Computed values

At the DFT-PBEsol level, NiCuAl$_{3}$ [#44] shows a V/N of 13 Å³/atom. At the DFT-r2SCAN level, ScRuAl$_{2}$ [#11] shows a colour parameter L* of 77, a CIELAB a* of 2, a colour coordinate b* of 1 and a chroma C* of 2. According to DFT-HSE06, Cu$_{2}$ZnGeTe$_{4}$ [#39] (remark: doubtful) has a theoretical VBM–CBM gap of 0.4 eV. At the DFT-r2SCAN level, Sc$_{3}$Cu$_{2}$Cd [#123] shows a colour parameter L* of 70, a CIELAB a* of 3, a colour coordinate b* of 3 and a chroma C* of 5. At the r²SCAN+U level, BaSr$_{2}$CoF$_{8}$ [#10] shows a Néel transition temperature of 1.1 K, a mean-field transition temperature T$_{MF}$ of 4.8 K, a θ$_{CW}$ of -4.9 K, a magnon bandwidth W of 0.83 meV, a spin-wave velocity along the fastest direction of 0.52 km/s and a slowest spin-wave velocity v$_{sw}$ of 0.05 km/s. At the HSE06 with spin–orbit coupling level, holes in Ti(PO$_{4}$)F [#15] shows a thermopower at 600 K for a doping level of 1e+18 cm⁻³ of 818 uV/K, a thermopower at 600 K for a doping level of 1e+19 cm⁻³ of 620 uV/K, a thermopower at 600 K for a doping level of 1e+20 cm⁻³ of 422 uV/K and a thermopower at 600 K for a doping level of 1e+21 cm⁻³ of 225 uV/K. According to r²SCAN+rVV10, a small electron polaron in Sr$_{2}$CaP$_{2}$ [#72] (remark: no self-trapped carrier was found) has a polaron self-trapping energy of 0.00 eV. According to DFT-r2SCAN, Li$_{2}$GeSiS$_{4}$ [#31] has an enthalpy of formation of -0.9 eV atom⁻¹. At the DFT-r2SCAN level, Hf$_{8}$Pd$_{3}$Zn [#123] shows an EFG tensor eigenvalue V$_{zz}$ for Zn of -1.92 ×10²¹ V/m², an EFG asymmetry parameter η at the Zn site of 0.00, an absolute value of the nuclear quadrupole coupling constant of zinc of 5.66 MHz and a highest pure quadrupole resonance frequency of zinc of 1.70 MHz. At the DFT-r2SCAN level, B4 magnesium selenide shows a temperature coefficient of the conduction band edge at 300 K (fixed lattice) of -0.38 meV/K, a CBM ZPR (fixed lattice) of -56 meV and a CBM renormalization at 300 K without thermal expansion of -140 meV. According to DFT-r2SCAN, K$_{3}$YOs$_{2}$O$_{9}$ [#164] has an absolute local spin moment on Os including SOC of 0.27 μB. At the r²SCAN+U+rVV10 level, BaHgMnCl4 [P21/m] shows a Bader partial charge averaged over Ba sites of 1.61 e, a Bader partial charge averaged over Hg sites of 0.02 e, a Bader partial charge averaged over Mn sites of 1.37 e and a Bader partial charge averaged over Cl sites of -0.75 e. At the r²SCAN+rVV10 level, NpSbTe$_{4}$ [#12] shows a density of states at the Fermi level with spin-orbit coupling of 0.49 per eV per atom. At the DFT-PBEsol level, BaCaCuBiO$_{5}$ [#99] shows a length of lattice vector a of 3.974 angstrom and a lattice parameter c of 8.564 angstrom. According to r²SCAN+rVV10, against HSE06's band edges, H$_{i}$ in Nb$_{3}$SBr$_{7}$ [#156] has a deepest defect level measured from the nearest band edge of 0.66 eV, a donor energy level below the bottom of the conduction band of 0.94 eV, an acceptor ionisation energy (E$_{A}$ − E$_{V}$) of 1.33 eV and a formation energy of H_i⁺ at the VBM of 0.78 eV. At the r²SCAN+U level, SrZnV(PO4)2 [P-1] shows a θ$_{CW}$ of -242 K. At the r²SCAN+rVV10 level, Sr$_{6}$N$_{2}$Te$_{3}$ [#139] (at 300 K) shows an intragrain lattice thermal conductivity along a for a grain size of 100 nm of 2.2 W/m-K, a b-axis lattice thermal conductivity of a single 100 nm grain of 2.2 W/m-K and a c-axis κ$_{ph}$ within one 100 nm crystallite of 0.84 W/m-K. According to r²SCAN+U+rVV10, TlYVCl$_{6}$ [#163] (remark: without LO-TO splitting) has a highest-frequency Γ mode without LO–TO splitting of 316 cm^-1. According to r²SCAN+rVV10, wadeite-type potassium tetrasilicate has a theoretical VBM–CBM gap of 5.6 eV. At the DFT-r2SCAN level, a (010)-oriented YAsP$_{4}$ surface [#11] (outermost layer half a layer of YAs, subsurface P) shows a displacement of surface arsenic atoms away from the middle of the slab of 0.35 angstrom and a displacement of surface yttrium atoms away from the middle of the slab of -0.57 angstrom. At the DFT-HSE06 level, ZnSnF4 [P1] shows a theoretical VBM–CBM gap of 4.5 eV. At the PET-MAD-S 1.6 (machine-learned potential) level, InGa$_{2}$AlSb$_{4}$ [#156] shows a lowest ω$_{opt}$(Γ) (< 0 if imaginary) of 33.16 cm^-1, an average lattice thermal conductivity at 300 K of 14.34 W/m-K, a 300 K lattice thermal conductivity (LTC) transverse to the c axis of 16.63 W/m-K, a c-axis lattice thermal conductivity at 300 K of 9.753 W/m-K and a lattice thermal conductivity (κ$_{xx}$ + κ$_{yy}$ + κ$_{zz}$)/3 at 300 K with one isotope per element of 14.51 W/m-K. According to DFT-HSE06, a (101)-oriented MnSnGeO$_{6}$ surface [#102] (outermost layer O, subsurface GeO, from the bulk band edges) has a surface EA of 6.5 eV. According to DFT-r2SCAN, Ti$_{6}$V$_{2}$Mo [#2] has a PDOS(E$_{F}$) of titanium 3d orbitals per eV per atom of Ti of 1.01, a PDOS(E$_{F}$) of vanadium 3d orbitals per eV per atom of V of 0.82 and a PDOS(E$_{F}$) of molybdenum 4d orbitals per eV per atom of Mo of 0.51. According to DFT-r2SCAN, Hf$_{3}$CoNi$_{2}$Al$_{3}$ [#189] has a n(Hf 5d) per atom summed over filled states of 3.1, a centroid of the occupied Hf 5d PDOS (E$_{F}$ = 0) of -2.48 eV, a n(Co 3d) per atom summed over filled states of 8.1, a centroid of the occupied Co 3d PDOS (E$_{F}$ = 0) of -1.61 eV, a n(Ni 3d) per atom summed over filled states of 8.8 and a centroid of the occupied Ni 3d PDOS (E$_{F}$ = 0) of -2.45 eV. According to r²SCAN shifted to the HSE06 gap, HgIrF6 [R-3] has a theoretical offset of the absorption onset above the band gap of 0.10 eV, a photon energy hν at the 10 per micron onset of direct absorption of 3.69 eV, an α$_{direct}$ at λ = 589 nm of 1.2 per μm and an ideal solar cell efficiency η (thickness L = 0.5 μm, direct absorption) of 14.3 %. According to r²SCAN shifted to the HSE06 gap, RbHg(HF2)F4 [P-1] has a 589 nm refractive index for polarization 37° off the c-axis of 1.42, a n (λ = 589 nm, E at 34° to b) of 1.87 and a real part of the refractive index at 589 nm with the electric field 35° off the a axis of 1.95. According to DFT-r2SCAN, HfOsSi [#189] has an EFG tensor eigenvalue V$_{zz}$ for Hf of -8.30 ×10²¹ V/m², an absolute value of the nuclear quadrupole coupling constant of hafnium of 676 MHz and a highest pure quadrupole resonance frequency of hafnium of 143 MHz. At the r²SCAN+rVV10 shifted to the HSE06 gap level, NpSnCl$_{6}$ [#148] shows a theoretical offset of the absorption onset above the band gap of 0.20 eV, a photon energy hν at the 10 per micron onset of direct absorption of 2.64 eV, an α$_{direct}$ at λ = 589 nm of 0.00 per μm and an ideal solar cell efficiency η (thickness L = 0.5 μm, direct absorption) of 10.0 %. At the DFT-r2SCAN level, MnFe [#12] shows a n(Mn 3d) per atom summed over filled states of 5.7, a centroid of the occupied Mn 3d PDOS (E$_{F}$ = 0) of -2.71 eV, a n(Fe 3d) per atom summed over filled states of 6.7 and a centroid of the occupied Fe 3d PDOS (E$_{F}$ = 0) of -2.77 eV. According to DFT-HSE06, NaLi2BiI6 [R3] (+3% biaxial strain in the (0001) plane, other dimensions held) has a theoretical VBM–CBM gap of 3.5 eV. At the r²SCAN with spin–orbit coupling level, n-type carriers in MgZnSn$_{2}$As$_{4}$ [#82] (remark: The undoped crystal's own electrons and holes change the coefficient by 10 μV/K or more up to 10¹⁸ per cm³ at 900 K, and the second set's often at heavier doping and lower temperature too. Those values hang on the gap, and on giving electrons and holes the same relaxation time. r2SCAN usually makes a gap too narrow. HSE06 gives these bands a gap of 0.93 eV) shows a thermopower at 900 K for a doping level of 1e+18 cm⁻³ of -292 uV/K, a thermopower at 900 K for a doping level of 1e+19 cm⁻³ of -182 uV/K and a thermopower at 900 K for a doping level of 1e+20 cm⁻³ of -134 uV/K.